DFT results

According to r2SCAN meta-GGA, cubic Pt$_2$AgSn (Fm$\bar{3}$m, no. 225) has an interband ε2 (3 eV) of 9.7 and an interband ε2 (5 eV) of 7.2.

At the r²SCAN+rVV10 level, tetragonal MnAlSi (I4mm, no. 107) shows a shear modulus of 156 GPa and a Young's modulus of 368 GPa.

At the r2SCAN meta-GGA level, trigonal W$_3$VSi$_2$C$_6$ (P3m1, no. 156) shows a lowest optical phonon at the zone centre (negative if imaginary) of 40.37 cm⁻¹.

According to r2SCAN meta-GGA, rhombohedral Ta$_2$NbC$_2$ (R$\bar{3}$m, no. 166) has a density of 12.42 g/cm³, an energy above competing phases of 11 meV/atom, a cohesive energy of 8.21 eV/atom and a states at Fermi level of 0.27 per eV per atom.

At the r2SCAN meta-GGA level, tetragonal Ca$_2$Rh$_4$SbAs$_3$ (P$\bar{4}$m2, no. 115) shows an absorption of a small sphere in water (400 to 700 nm) of 25 μm²/μm³ and an absorption of a small sphere in water (700 to 1350 nm) of 6.4 μm²/μm³.

At the r²SCAN with HSE06 band edges level, La on CdZnTe2(110) (remark: this method failed a lab check: a barrier's change between two contacts on one III–V crystal; this method failed a lab check: a barrier's change between two nitrides or other such compounds on Si or Ge) shows an electron barrier of 0.0332 eV and a hole barrier of 1.44 eV.

According to DFT (PBEsol), cubic ScHfRuCu (F$\bar{4}$3m, no. 216) has a bulk modulus of 152 GPa.

According to r²SCAN+rVV10, tetragonal Sc$_4$AsS$_4$ (I4/m, no. 87) has a density of 3.53 g/cm³, an energy above competing phases of 72 meV/atom, a cohesive energy of 5.61 eV/atom and a states at Fermi level of 0.27 per eV per atom.

According to rev-vdW-DF2, orthorhombic ZrAl$_2$Si (Cmcm, no. 63) has a density of states within about 0.2 eV of the Fermi level of 0.284 states/eV per atom.

At the r²SCAN+rVV10 level, (Ta$_2$O$_5$)$_{0.667}$(TiO$_2$)$_{0.217}$(SiO$_2$)$_{0.117}$ glass (remark: a learned potential made the glass; this method failed its lab check; its conductivities tend to be low) shows a Allen-Feldman thermal conductivity (600 K) of 0.800 W/(m K).

At the r2SCAN meta-GGA level, tetragonal Tl$_4$Cd$_3$F$_{10}$ (I4/mmm, no. 139) shows an electrons per atom (filled shells, Tl 6s) of 1.9, a band centre from the valence band top (filled shells, Tl 6s) of -2.18 eV, an electrons per atom (filled shells, Tl 6p) of 0.4, a band centre from the valence band top (filled shells, Tl 6p) of -2.57 eV, an electrons per atom (filled shells, Cd 4d) of 9.9 and a band centre from the valence band top (filled shells, Cd 4d) of -5.34 eV.

According to r2SCAN meta-GGA, Br migration by the interstitial mechanism in HfZrO4 (Pc) (ordered ferroelectric, charge -1) (remark: In r2SCAN a form with the displaced host atom further from the guest, or the host further rearranged, lies up to 0.6 eV below the lowest compact form) has a migration barrier (along [1 0 0]) of 1.23 eV, a upper bound on the migration barrier (within the (0 1 0) plane) of 1.33 eV and a upper bound on the migration barrier (in all three dimensions) of 2.20 eV.

At the r2SCAN meta-GGA level, monoclinic MgCrO$_4$ (C2/m, no. 12) shows a hole mass (along b) of 3.2 m_e, a hole mass (at 2° from a) of 9.7 m_e and a hole mass (at 2° from the normal to the ab plane) of 31 m_e.

At the HSE06 hybrid DFT level, the (110) surface plane of cubic Ta$_2$WMn (Fm$\bar{3}$m, no. 225) (film 6.6 angstroms in thickness) (remark: doubtful: it includes the strain energy of another functional's geometry) shows a surface energy of 2.30 J/m².

At the HSE06 hybrid DFT level, the cubic CuI (100)/AlInAs$_2$ (001) [zincblende (100)] heterojunction, fit 4 (remark: not checked against measurements) shows a valence offset (film less substrate) of 0.57 eV and a conduction offset (film less substrate) of 1.70 eV.

According to r²SCAN+U, FrNiP3O9 (R32) has a net moment of 0.00 μB per atom.